crystal  symmetry  case  theory  remark  result
BaMoOF4(001)  Pbcm  top layer a half-occupied layer of O, then F, from the bulk band edges  r2SCAN+U  -  surface ionization potential 5.9 eV
Ag8Cu8Hg7MnGe8S32  I-4  -  r²SCAN  the magnetic order is undecided  highest magnetic moment on any atom 4.23 μ_B; magnetization 0.04 T; energy of the lowest non-ferromagnetic order relative to the ferromagnetic state 0.0 meV per magnetic atom
YCrC2  P63/mmc  -  r²SCAN  -  elastic stiffness constant C11 273 GPa; elastic stiffness constant C12 56.5 GPa; elastic stiffness constant C13 107 GPa; elastic stiffness constant C33 373 GPa; elastic stiffness constant C44 142 GPa
Ti3NbN  Pm-3m  -  HSE06  -  N(E) within ~0.4 eV of EF 0.456 states/eV per atom
ScPdCu  Cmcm  -  r²SCAN  -  modulus of rigidity 36.3 GPa; modulus of elasticity 99.1 GPa; Poisson's coefficient ν 0.37; density 7.30 g/cm^3; incompressibility K 122 GPa; A^U 0.36
Rb3NdHo2Te6  C2/m  -  HSE06  4f levels left out  calculated direct band gap 2.57 eV
SrY2O4 (strontium yttrate)  Fd-3m  calculated at 300 K  r²SCAN  -  median free path ℓ of the phonons that carry heat 110 nm; median phonon group velocity (heat-carrying modes) 3.0 km/s; median lifetime of heat-carrying phonons 30 ps
Ca3AsBr3  Pm-3m  (310) surface, ending in Br (out of CaAsBr) over half a plane of Ca2Br2, Br (out of CaAsBr) and Ca2Br2, from the bulk band edges  HSE06  -  surface ionization potential 5.1 eV